DFT (r2SCAN) gives hexagonal TiCuGa (P6₃/mmc) a unit cell volume (6 atoms) of 86.10 Å³.

DFT (r2SCAN) predicts that tetragonal Ga₂AlN₃ (I-4m2) has a unit-cell volume of 133.0 Å³ and a number of atoms in the cell of 12.

DFT-PBEsol gives tetragonal FeGa₅ (I4/mcm) a unit cell volume (24 atoms) of 370.9 Å³.

DFT (r2SCAN) gives orthorhombic La₂CuGa (Pmmn) a unit cell volume (8 atoms) of 198.8 Å³ and a volume per atom of 24.85 Å³.

r2SCAN+rVV10 predicts that trigonal beryllium selenide (P-3m1) has a volume of the unit cell of 74.09 Å³ and a number of atoms in the cell of 4.

DFT (r2SCAN) predicts that monoclinic Mn₅Al (C2/m) has a unit cell volume of 172.8 Å³ and a number of formula units Z of 2.

hybrid DFT (HSE06) gives orthorhombic HfZr₅AlSb₂ (Amm2) a unit cell volume of 395.0 Å³, a number of atoms in the cell of 18 and a volume per atom of 21.94 Å³.

DFT (r2SCAN) predicts that hexagonal manganese(II) sulfide (P6₃/mmc) (remark: not the ground state; doubtful) has a volume of the conventional unit cell (4 atoms) of 71.94 Å³.

DFT (r2SCAN) gives cubic Rb₂CaZnF₆ (Fm-3m) a cell volume V of 626.1 Å³ and a number of formula units Z of 4.

vdW-DF-cx predicts that tetragonal Cd₃ZnTe₄ (I-42m) has a conventional cell volume of 534.2 Å³, a number of formula units Z of 2 and a volume per atom of 33.39 Å³.

DFT (LDA) gives trigonal SnGe₃ (P-3m1) a cell volume V of 196.1 Å³ and a number of atoms in the cell of 8.

SevenNet-l3i5 (machine-learned potential) gives hcp indium (remark: doubtful: it relaxed to a cell whose proportions differ from the given one's by over 8%) a volume of the unit cell of 55.51 Å³ and a number of atoms in the cell of 2.

r2SCAN+rVV10 gives monoclinic C₅H₈IN₃ (P2₁/c) a unit cell volume of 752.1 Å³, a number of formula units Z of 4 and a volume per atom of 11.06 Å³.

DFT-PBEsol predicts that monoclinic BaSr₂TeSe₂ (Cc) has a volume of the unit cell (Z = 4) of 809.2 Å³ and a volume per atom of 33.72 Å³.

DFT-PBEsol predicts that orthorhombic indium monosulfide has a unit cell volume of 183.5 Å³ and a number of formula units Z of 4.

DFT (r2SCAN) predicts that Ca3Nb2O8 (R-3m) has a conventional cell volume (hexagonal axes) of 564.2 Å³, a number of formula units Z of 3 and a volume per atom of 14.47 Å³.

SevenNet-0 (machine-learned potential) gives hexagonal TiCo₇ (P-6m2) a cell volume of 90.04 Å³ and a number of atoms in the cell of 8.

PW91 predicts that monoclinic HfZrPdP (P2₁/m) has a cell volume V (Z = 2) of 145.0 Å³ and a volume per atom of 18.13 Å³.

PET-OMat-S+D3(BJ) (machine-learned potential) predicts that trigonal boron monoselenide (P-3m1) has a unit cell volume (Z = 2) of 63.90 Å³.

PET-OMat-S (machine-learned potential) predicts that tetragonal CdAl₇ (P4/mmm) has a cell volume V of 139.2 Å³ and a number of atoms in the cell of 8.

PBE+D3(BJ) predicts that monoclinic TiSnS₂Se₂ (P2/m) has a cell volume V (6 atoms) of 131.5 Å³.

DFT (r2SCAN) predicts that orthorhombic ZrHfC₂ (Pmmn) has a unit cell volume of 102.1 Å³ and a number of atoms in the cell of 8.

rigid-ion Morse (force field) predicts that GdAlO3 (R-3c) has a unit cell volume (hexagonal axes, 30 atoms) of 322.2 Å³ and a volume per atom of 10.74 Å³.

DFT (r2SCAN) gives Zr2VSi2 (P4/mbm) a cell volume V of 169.4 Å³ and a number of formula units Z of 2.